Calculated properties

| compound | space group | functional | result |
|---|---|---|---|
| Sr2CaAsBr3 | P4/mmm, No. 123 | DFT-r2SCAN | conventional cell volume (7 atoms) 233.7 Å³; volume per atom 33.39 Å³ |
| MgAg2ZrSe4 | I-4, No. 82 | HSE12s | unit cell volume 444.5 Å³; number of atoms in the cell 16 |